Within DFT (r2SCAN), the Nb-Ru compound NbRu8 in I4/mmm is found to have a unit cell volume of 253.5 Å³ and a number of atoms in the cell of 18.

Within DFT (r2SCAN), Gd3UN4 (gadolinium uranium nitride) in I4/mmm is found to have a unit cell volume (16 atoms) of 242.1 Å³.

BeZn3Se4 (beryllium zinc selenide) in P-43m was studied in DFT (PBEsol), where its unit-cell volume equals 167.5 Å³ and its number of formula units Z equals 1.

Al6Ge5 (aluminum germanide) in R-3c was studied in DFT (r2SCAN), where its unit cell volume (hexagonal axes) equals 1327 Å³, its number of atoms in the cell equals 66 and its volume per atom equals 20.11 Å³.